First-principles data

formula, symmetry, system, method, result
CaLa2S2F4, I4/mmm, -, r²SCAN, electron effective mass m_n* (density of states) 0.73 m_0; conduction band effective density of states N_c at 300 K 1.6e+19 per cm³; gap to the next-higher conduction band 0.61 eV; hole effective mass m_h* 0.83 m_0; hole density-of-states effective mass 3.5 m_0; effective density of states at the valence band edge at 300 K 1.7e+20 per cm³
ICl3 (iodine trichloride), P21/c, "substitutional S on the Cl site (SCl), site 4e at 0.29 0.08 0.32", r2SCAN+rVV10 with HSE06 band edges, no. of unpaired electrons for defect charge +1 0.00; no. of unpaired electrons for defect charge 0 1; no. of unpaired electrons for defect charge -1 0.00
Ti2RhIr5, Pbam, -, r²SCAN, ρλ along the worst axis 9.49 ×10⁻¹⁶ Ω m²
Sb2Se, P21/m, -, r2SCAN+rVV10, mean Bader basin volume V_Bader of Sb 28.3 Å^3; mean Bader basin volume V_Bader of Se 31.2 Å^3